DFT results

1. CaTiN2 in Pmmn, no. 59: r2SCAN mean longitudinal polar phonon 66 meV